DFT results

At the the Boltzmann equation for a metal (r2SCAN, scaled by Ziman's formula, with PBEsol's spin-orbit correction) level, YHf3N4 in Cmmm (spin-orbit: if heavy) shows a phonon-limited resistivity at 77 K by Ziman's formula in r2SCAN, with any correction for spin-orbit coupling of 1.99 μΩ cm.